Computed values

## LuZrZnCd intermetallic (I4/mmm)
r2SCAN results
volume of the conventional unit cell: 339.1 Å³
number of formula units Z: 4

## discandium carbide (Pnnm)
r2SCAN results
volume of the conventional unit cell: 101.9 Å³
number of formula units Z: 2

## wurtzite InSb (P63mc)
PET-OMat-S (machine-learned potential) results
volume of the conventional unit cell (Z = 2): 146.1 Å³

## HfCuZn4 intermetallic (P6/mmm)
PBEsol results
volume of the conventional unit cell (Z = 1): 87.49 Å³

## Ag2BiGaS4 (I-4)
r2SCAN results
volume of the conventional unit cell: 395.8 Å³
number of formula units Z: 2
volume per atom: 24.74 Å³

## BaIn2Te2S2 (F222)
r2SCAN+rVV10 results
volume of the conventional unit cell: 932.4 Å³
number of atoms in the cell: 28

## neptunium nickel silicide NpNi2Si2 (I4/mmm)
r2SCAN results
volume of the conventional unit cell (Z = 2): 149.2 Å³

## strontium manganese neptunium oxide Sr2MnNpO6 (P21/c)
r2SCAN+U results
volume of the conventional unit cell (20 atoms): 279.6 Å³

## Ca2PtN2 (Immm)
r2SCAN results
volume of the conventional unit cell: 149.6 Å³
number of atoms in the cell: 10

## SrCdSiS4 (I-4)
r2SCAN+rVV10 results
volume of the conventional unit cell (14 atoms): 328.2 Å³
volume per atom: 23.44 Å³

## RuCu3Al4 intermetallic (Cmmm)
r2SCAN+SOC results
volume of the conventional unit cell: 207.7 Å³
number of atoms in the cell: 16
volume per atom: 12.98 Å³

## LiZn2InTe4 (I-42m)
r2SCAN+rVV10 results
volume of the conventional unit cell (16 atoms): 482.1 Å³